First-principles data

At the Slack's formula on r2SCAN+rVV10's elastic constants level, BaSiO<sub>3</sub> in Pbcm, No. 57 shows a lattice thermal conductivity at 300 K from the Slack model of 4.3 W/(m K). At the Slack's formula on r2SCAN's elastic constants level, Li<sub>2</sub>MgGeO<sub>4</sub> in Pc, No. 7 shows a lattice thermal conductivity at 300 K from the Slack model of 5.2 W/(m K). At the Slack's formula on r2SCAN's elastic constants level, rutile-type ZrO2 in P42/mnm shows a lattice thermal conductivity at 300 K from the Slack model of 20.7 W/(m K). When ZrO2 (phase not stated) is measured, the thermal conductivity is 2 W/(m K) (ceramic, stabilised). At the Slack's formula on r2SCAN+rVV10's elastic constants level, CsTlPo2 in I4/mcm shows a lattice thermal conductivity at 300 K from the Slack model of 0.6 W/(m K). At the Slack's formula on r2SCAN's elastic constants level, PtGeS in Pca2<sub>1</sub>, No. 29 shows a lattice thermal conductivity at 300 K from the Slack model of 12.5 W/(m K).